compound; space group; theory; result
AsSc₅Si₂; I4/mcm, #140; r²SCAN; "states at the Fermi level per eV per atom of its element (Sc 3d) 1.03; states at the Fermi level per eV per atom of its element (Si 3p) 0.17; states at the Fermi level per eV per atom of its element (As 4s) 0.009; states at the Fermi level per eV per atom of its element (As 4p) 0.048"
chromium rhodium arsenide CrRh₅As; P4/mmm, #123; r²SCAN; "states at the Fermi level per eV per atom of its element (Cr 3d) 0.75; states at the Fermi level per eV per atom of its element (Rh 4d) 0.87; states at the Fermi level per eV per atom of its element (As 4s) 0.017; states at the Fermi level per eV per atom of its element (As 4p) 0.14"
manganese tantalum telluride Mn₂TaTe₃; P2₁/m, #11; r²SCAN+rVV10; "states at the Fermi level per eV per atom of its element (Mn 3d) 0.24; states at the Fermi level per eV per atom of its element (Ta 5d) 0.67; states at the Fermi level per eV per atom of its element (Te 5s) 0.005; states at the Fermi level per eV per atom of its element (Te 5p) 0.12"
S₂Sc₄Se; R-3m, #166; r²SCAN; "states at the Fermi level per eV per atom of its element (Sc 3d) 0.63; states at the Fermi level per eV per atom of its element (Se 4p) 0.035; states at the Fermi level per eV per atom of its element (S 3p) 0.067"
HfFeAl2; Pnma; r²SCAN; "states at the Fermi level per eV per atom of its element (Hf 5d) 0.52; states at the Fermi level per eV per atom of its element (Fe 3d) 0.71; states at the Fermi level per eV per atom of its element (Al 3p) 0.15"
strontium yttrium selenide Sr₄YSe₅; I4/m, #87; r²SCAN+rVV10; "states at the Fermi level per eV per atom of its element (Sr 4d) 0.32; states at the Fermi level per eV per atom of its element (Y 4d) 1.01; states at the Fermi level per eV per atom of its element (Se 4p) 0.037"
LaMgPd2Al; P4/nmm; r²SCAN; "states at the Fermi level per eV per atom of its element (La 5d) 1.05; states at the Fermi level per eV per atom of its element (La 4f) 0.10; states at the Fermi level per eV per atom of its element (Pd 4d) 0.19; states at the Fermi level per eV per atom of its element (Al 3p) 0.62"
YSc3; P63/mmc; r²SCAN; "states at the Fermi level per eV per atom of its element (Y 4d) 0.75; states at the Fermi level per eV per atom of its element (Sc 3d) 0.74"
Y2TaRu3; Cmmm; r²SCAN; "states at the Fermi level per eV per atom of its element (Y 4d) 0.16; states at the Fermi level per eV per atom of its element (Ta 5d) 0.17; states at the Fermi level per eV per atom of its element (Ru 4d) 0.25"
intermetallic BaSr₉Ca₂; P4/mmm, #123; r²SCAN; "states at the Fermi level per eV per atom of its element (Ba 5d) 1.01; states at the Fermi level per eV per atom of its element (Sr 4d) 0.61; states at the Fermi level per eV per atom of its element (Ca 3d) 0.33"
chromium niobium telluride CrNb₂Te₄; C2/m, #12; r²SCAN; "states at the Fermi level per eV per atom of its element (Cr 3d) 0.21; states at the Fermi level per eV per atom of its element (Nb 4d) 0.64; states at the Fermi level per eV per atom of its element (Te 5s) 0.008; states at the Fermi level per eV per atom of its element (Te 5p) 0.13"
strontium gold gallium antimonide Sr₂Au₄Ga₃Sb; P-4m2, #115; r²SCAN; "states at the Fermi level per eV per atom of its element (Sr 4d) 0.45; states at the Fermi level per eV per atom of its element (Au 5d) 0.11; states at the Fermi level per eV per atom of its element (Ga 4s) 0.098; states at the Fermi level per eV per atom of its element (Ga 4p) 0.56; states at the Fermi level per eV per atom of its element (Sb 5s) 0.092; states at the Fermi level per eV per atom of its element (Sb 5p) 0.39"
Ba2Ag4SnGe3; P-4m2; r²SCAN; "states at the Fermi level per eV per atom of its element (Ba 5d) 0.45; states at the Fermi level per eV per atom of its element (Ag 4d) 0.096; states at the Fermi level per eV per atom of its element (Sn 5s) 0.072; states at the Fermi level per eV per atom of its element (Sn 5p) 0.48; states at the Fermi level per eV per atom of its element (Ge 4s) 0.047; states at the Fermi level per eV per atom of its element (Ge 4p) 0.68"
lead vanadium selenide PbV₄Se₈; C2/m, #12; r²SCAN; "states at the Fermi level per eV per atom of its element (Pb 6s) 0.014; states at the Fermi level per eV per atom of its element (Pb 6p) 0.084; states at the Fermi level per eV per atom of its element (V 3d) 0.91; states at the Fermi level per eV per atom of its element (Se 4p) 0.12"
yttrium nickel boride Y₃Ni₇B₂; P6₃/mmc, #194; r²SCAN; "states at the Fermi level per eV per atom of its element (Y 4d) 0.46; states at the Fermi level per eV per atom of its element (Ni 3d) 0.43; states at the Fermi level per eV per atom of its element (B 2p) 0.30"
lanthanum iron rhodium germanide LaFeRhGe₂; I-4m2, #119; r²SCAN; "states at the Fermi level per eV per atom of its element (La 5d) 0.34; states at the Fermi level per eV per atom of its element (La 4f) 0.053; states at the Fermi level per eV per atom of its element (Fe 3d) 0.84; states at the Fermi level per eV per atom of its element (Rh 4d) 0.49; states at the Fermi level per eV per atom of its element (Ge 4s) 0.019; states at the Fermi level per eV per atom of its element (Ge 4p) 0.17"
intermetallic Mg₅RhPt₆; Immm, #71; r²SCAN; "states at the Fermi level per eV per atom of its element (Rh 4d) 1.24; states at the Fermi level per eV per atom of its element (Pt 5d) 0.27"
intermetallic BaPt₃Al₅; Cmcm, #63; r²SCAN; "states at the Fermi level per eV per atom of its element (Ba 5d) 0.48; states at the Fermi level per eV per atom of its element (Pt 5d) 0.20; states at the Fermi level per eV per atom of its element (Al 3p) 0.33"
intermetallic Sc₇Sn; Fm-3m, #225; r²SCAN; "states at the Fermi level per eV per atom of its element (Sc 3d) 0.73; states at the Fermi level per eV per atom of its element (Sn 5s) 0.002; states at the Fermi level per eV per atom of its element (Sn 5p) 0.11"
zirconium gallium silicide Zr₅Ga₂Si₂; Cmce, #64; r²SCAN; "states at the Fermi level per eV per atom of its element (Zr 4d) 0.87; states at the Fermi level per eV per atom of its element (Ga 4s) 0.029; states at the Fermi level per eV per atom of its element (Ga 4p) 0.31; states at the Fermi level per eV per atom of its element (Si 3p) 0.092"
BaNi5; P6/mmm; r²SCAN; "states at the Fermi level per eV per atom of its element (Ba 5d) 0.21; states at the Fermi level per eV per atom of its element (Ni 3d) 0.83"
cobalt germanide Co₃Ge; Pm-3m, #221; r²SCAN; "states at the Fermi level per eV per atom of its element (Co 3d) 0.72; states at the Fermi level per eV per atom of its element (Ge 4s) 0.078; states at the Fermi level per eV per atom of its element (Ge 4p) 0.29"
intermetallic ScZr₅Ru₄; P4/mmm, #123; r²SCAN; "states at the Fermi level per eV per atom of its element (Sc 3d) 0.84; states at the Fermi level per eV per atom of its element (Zr 4d) 0.42; states at the Fermi level per eV per atom of its element (Ru 4d) 0.21"
niobium phosphide Nb₇P₄; C2/m, #12; r²SCAN; "states at the Fermi level per eV per atom of its element (Nb 4d) 0.73; states at the Fermi level per eV per atom of its element (P 3p) 0.089"
intermetallic BaLaMg₆; Amm2, #38; r²SCAN; "states at the Fermi level per eV per atom of its element (Ba 5d) 2.45; states at the Fermi level per eV per atom of its element (La 5d) 2.59; states at the Fermi level per eV per atom of its element (La 4f) 0.12"
intermetallic ScZrCoZn; F-43m, #216; r²SCAN; "states at the Fermi level per eV per atom of its element (Sc 3d) 0.64; states at the Fermi level per eV per atom of its element (Zr 4d) 0.92; states at the Fermi level per eV per atom of its element (Co 3d) 0.21; states at the Fermi level per eV per atom of its element (Zn 3d) 0.016"
Lu₂CH₂; P-3m1, #164; r²SCAN; "states at the Fermi level per eV per atom of its element (Lu 5d) 0.16; states at the Fermi level per eV per atom of its element (Lu 4f) 0.002; states at the Fermi level per eV per atom of its element (C 2p) 0.037; states at the Fermi level per eV per atom of its element (H 1s) 0.013"
nickel manganese selenide NiMn₂Se₅; Cmcm, #63; r²SCAN+rVV10; "states at the Fermi level per eV per atom of its element (Ni 3d) 0.60; states at the Fermi level per eV per atom of its element (Mn 3d) 0.15; states at the Fermi level per eV per atom of its element (Se 4p) 0.29"
NiPd5Cu4; P4/mmm; r²SCAN; "states at the Fermi level per eV per atom of its element (Ni 3d) 1.26; states at the Fermi level per eV per atom of its element (Pd 4d) 0.31; states at the Fermi level per eV per atom of its element (Cu 3d) 0.22"
intermetallic MgW₂Ir₃; P4/mmm, #123; r²SCAN; "states at the Fermi level per eV per atom of its element (W 5d) 0.64; states at the Fermi level per eV per atom of its element (Ir 5d) 0.42"
C₂NO₃Zr₆; C2/m, #12; r²SCAN; "states at the Fermi level per eV per atom of its element (Zr 4d) 0.54; states at the Fermi level per eV per atom of its element (C 2p) 0.059; states at the Fermi level per eV per atom of its element (O 2p) 0.076; states at the Fermi level per eV per atom of its element (N 2p) 0.048"
intermetallic BaPd₂PtGa₄; R-3m, #166; r²SCAN; "states at the Fermi level per eV per atom of its element (Ba 5d) 0.36; states at the Fermi level per eV per atom of its element (Pd 4d) 0.21; states at the Fermi level per eV per atom of its element (Pt 5d) 0.23; states at the Fermi level per eV per atom of its element (Ga 4s) 0.063; states at the Fermi level per eV per atom of its element (Ga 4p) 0.27"